Computed values

| Crystal | Symmetry | Case | Method | Result | observed |
|---|---|---|---|---|---|
| Sr4Hf2.714Ti0.286O10 | I4/mmm | random alloy | r²SCAN | ΔHf -3.5 eV atom⁻¹ | - |
| Ru2CoLa8 | C2/m | - | r²SCAN | La 5d PDOS at EF (states/eV/La atom) 0.94; La 4f PDOS at EF (states/eV/La atom) 0.083; Co 3d PDOS at EF (states/eV/Co atom) 0.55; Ru 4d PDOS at EF (states/eV/Ru atom) 0.26 | - |
| Rh2MnCr | P4/mmm | - | r²SCAN | Drude plasma energy ħΩ_p 5.55 eV; vF,rms 3.84 ×10⁵ m/s; λ × ρ0 6.75 ×10⁻¹⁶ Ω m²; minimum plasma energy ħω_p 5.51 eV; maximum plasma energy ħω_p 5.58 eV; resistivity–mean free path product along the best axis 6.62 ×10⁻¹⁶ Ω m² | - |
| Zn3PtHf4 | Pmm2 | - | r²SCAN | density of states at the Fermi level 0.68 per eV per atom | - |
| Pt(111) on LiYF4(101) (scheelite structure) | - | - | r²SCAN+rVV10 with HSE06 band edges | n-SBH 5.24 eV | - |
| InSc2Se | R3m | - | r²SCAN | real part of the dielectric function at 633 nm -1.2; imaginary part of the dielectric constant at a wavelength of 633 nm 15 | - |
| PbGe3TeSe3 | Pm-3m | - | r²SCAN+rVV10 | ΔHf -0.2 eV atom⁻¹ | - |
| Ta4MoC4 | I4/m | (100) surface, 10.4 Å film | r²SCAN | mean nearest-neighbour distance 2.102 angstrom; z_max − z_min of the slab's atomic positions 9.791 angstrom; shortest interatomic distance 1.982 angstrom | - |
| Pt3Co | Cmmm | - | r²SCAN | Drude plasma energy ħΩ_p 6.54 eV; vF,rms 6.03 ×10⁵ m/s; λ × ρ0 7.83 ×10⁻¹⁶ Ω m²; minimum plasma energy ħω_p 5.79 eV; maximum plasma energy ħω_p 7.40 eV; resistivity–mean free path product along the best axis 6.14 ×10⁻¹⁶ Ω m² | - |
| YWO4 | Cmmm | (111) surface, ending in O over O and YW | r²SCAN+U | energy of occupied surface states above the valence band maximum 0.40 eV; mean tensile surface stress (τ11 + τ22)/2 1.5 N/m | - |
| AlCdIr2 | P4/mmm | cell parameters taken from Ir2ZnAl | HSE03 | theoretical band gap Eg 0.0 eV | - |
| CsCl-type AlNi | - | - | r²SCAN0 | a-axis lattice constant 2.846 angstrom | a = 2.86 Å (CsCl type) |
| C16H14N2O4Pb | C2/c | (110) surface, ending in half a plane of H over H | r²SCAN+rVV10 | surface energy 0.1 J m-2 | - |
| AlSr2GeP | P2_1/m | at 600 kelvin | r²SCAN+rVV10 | phonon frequency at which cumulative κ_lat reaches 50% of the total 46 cm-1; phonon frequency at which cumulative κ_lat reaches 90% of the total 115 cm-1 | - |
| P63/mmc YCuO2(11-22) on F-43m ZnTe(100) | - | - | r²SCAN+rVV10 | ideal work of separation 0.900 J m-2; shortest nearest-neighbour distance across the interface 1.99 angstrom; interfacial dipole -0.734 eV | - |
| (331) AlMoFe2 surface | Fm-3m | - | r²SCAN | surface energy 2.5 J m-2 | - |